r²SCAN gives F$_{6}$InKTl$_{2}$ (I4/m) an energy above hull of 0.0 meV/atom, a cohesive energy of 3.80 eV/atom, a density of 6.09 g/cm³ and a formation energy with spin-orbit coupling of -2.494 eV/atom.
r2SCAN+rVV10 predicts that AsCsNaRb (P-3m1) has an energy above hull of 0.0 meV/atom, a cohesive energy of 1.94 eV/atom and a density of 3.54 g/cm³.
r2SCAN+rVV10 predicts that CuMoRb$_{2}$Se$_{4}$ (Fddd) has an energy above hull of 23 meV/atom, a cohesive energy of 3.69 eV/atom and a density of 4.55 g/cm³.
In the lab, K2ZrO3 (Pnma) shows a density of 3.3 g/cm³ (single crystal, X-ray density, X-ray diffraction). r²SCAN predicts that K2ZrO3 (Pnma) has an energy above hull of 0.0 meV/atom, a cohesive energy of 5.34 eV/atom and a density of 3.38 g/cm³.
r2SCAN+rVV10 predicts that Cl$_{3}$I$_{4}$Nb$_{3}$Se (P3m1) has an energy above hull of 0.0 meV/atom, a cohesive energy of 4.10 eV/atom, a density of 5.21 g/cm³ and a formation energy with spin-orbit coupling of -1.110 eV/atom.
r2SCAN+U gives AlMg$_{30}$O$_{32}$Ti (P4/mmm) an energy above hull of 47 meV/atom and a density of 3.66 g/cm³.
r2SCAN+U gives BaF$_{6}$TlV (P3m1) an energy above hull of 0.0 meV/atom, a density of 6.24 g/cm³ and a formation energy with spin-orbit coupling of -3.279 eV/atom.
r²SCAN gives CsCu$_{2}$F$_{5}$ (P2$_{1}$/c) an energy above hull of 0.0 meV/atom, a cohesive energy of 3.78 eV/atom and a density of 4.79 g/cm³.
r2SCAN+rVV10 gives Cl$_{6}$RbRuZn (P312) an energy above hull of 46 meV/atom, a cohesive energy of 3.24 eV/atom and a density of 3.14 g/cm³.
r²SCAN predicts that CsCu(SO4)2 (P-1) has an energy above hull of 30 meV/atom, a cohesive energy of 4.18 eV/atom and a density of 3.56 g/cm³.
In the lab, As2O3 (arsenolite, Fd-3m) shows a density of 3.87 g/cm³ (298 K, X-ray density). In the lab, As2O3 (phase not stated) shows a cohesive energy of 4.16 eV per atom (heats of formation). r2SCAN+rVV10 gives As2O3 (P42/n) an energy above hull of 43 meV/atom, a cohesive energy of 4.19 eV/atom and a density of 3.85 g/cm³.
r²SCAN predicts that BaHg2TcF8 (P-1) has an energy above hull of 87 meV/atom, a cohesive energy of 3.87 eV/atom, a density of 5.68 g/cm³ and a formation energy with spin-orbit coupling of -2.509 eV/atom.
r2SCAN+rVV10 predicts that guanidinium hexafluorosilicate (C2/m) has an energy above hull of 0.0 meV/atom, a cohesive energy of 4.25 eV/atom and a density of 1.82 g/cm³.
r²SCAN predicts that BiRhO3 (Pnma) has an energy above hull of 26 meV/atom, a cohesive energy of 4.32 eV/atom, a density of 9.82 g/cm³ and a formation energy with spin-orbit coupling of -0.978 eV/atom.
r2SCAN+rVV10 gives C$_{16}$H$_{28}$Cl$_{2}$N$_{4}$NiO$_{8}$ (P-1) an energy above hull of 457 meV/atom, a cohesive energy of 4.20 eV/atom and a density of 1.69 g/cm³.
r2SCAN+rVV10 gives Cl$_{7}$In$_{2}$KSn$_{2}$ (Imm2) an energy above hull of 114 meV/atom, a cohesive energy of 3.12 eV/atom, a density of 3.22 g/cm³ and a formation energy with spin-orbit coupling of -1.252 eV/atom.
r2SCAN+U gives AlVF5 (Immm) an energy above hull of 34 meV/atom and a density of 3.44 g/cm³.
r2SCAN+rVV10 gives GeLi$_{2}$SrTe$_{4}$ (I-42m) an energy above hull of 6 meV/atom, a cohesive energy of 3.37 eV/atom, a density of 4.72 g/cm³ and a formation energy with spin-orbit coupling of -0.962 eV/atom.
r2SCAN+rVV10 gives At$_{6}$Fr$_{2}$LiTm (Fm-3m) (remark: 4f levels left out) an energy above hull of 9 meV/atom, a density of 6.95 g/cm³ and a formation energy with spin-orbit coupling of -1.272 eV/atom.
r2SCAN+rVV10 gives AlCs$_{3}$S$_{3}$ (P2$_{1}$/c) an energy above hull of 0.0 meV/atom, a cohesive energy of 3.71 eV/atom and a density of 3.72 g/cm³.
r2SCAN+rVV10 predicts that cesium strontium bromide (Pnma) has an energy above hull of 19 meV/atom, a cohesive energy of 3.72 eV/atom and a density of 3.84 g/cm³.
r²SCAN predicts that Na4PbS4 (P-421c) has an energy above hull of 9 meV/atom, a cohesive energy of 3.12 eV/atom, a density of 3.26 g/cm³ and a formation energy with spin-orbit coupling of -0.997 eV/atom.
r2SCAN+rVV10 predicts that CrInSe$_{3}$ (Pnma) has an energy above hull of 31 meV/atom, a cohesive energy of 3.62 eV/atom and a density of 5.17 g/cm³.
r2SCAN+U gives Cs$_{3}$F$_{6}$Mn (I4/mmm) an energy above hull of 16 meV/atom and a density of 4.44 g/cm³.